Computed values

Mg3ZnO4 [Pm-3m] | PET-OMat-S (machine-learned potential) | volume of the unit cell: 78.31 Å³ | number of formula units Z: 1
KLaSe2 [R-3m] | HISS | conventional cell volume (hexagonal axes, 12 atoms): 388.8 Å³
K2Nb2O3Se3 [R3m] | SevenNet-l3i5 (machine-learned potential) | volume of the conventional unit cell (hexagonal axes): 598.8 Å³ | number of atoms in the cell: 30
hexagonal perovskite CsCuCl3 [P6122] | r²SCAN+rVV10 | unit cell volume: 793.5 Å³ | number of formula units Z: 6 | volume per atom: 26.45 Å³